DFT results

Zr₆Co₁₆Si₇ (Fm3̄m, #225), isolated P solute atom
functional: r2SCAN meta-GGA
remark: it replaces Si
heat of solution ΔH_sol at the solubility limit: 0.41 eV
relaxation volume ΔV_rel: -2.3 Å³ per solute atom

Hf₂PdSb₃ (P4̄m2, #115), isolated Rh solute atom
functional: r2SCAN meta-GGA
remark: it replaces Pd
heat of solution ΔH_sol at the solubility limit: 1.03 eV
relaxation volume ΔV_rel: -1.9 Å³ per solute atom